DFT results

crystal	symmetry	method	volume of the unit cell [Å³]	number of formula units Z	volume per atom [Å³]
cubic FeBe3	Pm-3m	r²SCAN	34.12	1	8.530